Simulation summary

Task: estimate the r²SCAN+rVV10 result for hexagonal Ru2B3(10-11) grown on orthorhombic SiSe2(010) (remark: this method failed a lab check: work of separation).
Answer: work of separation 1.00 J/m²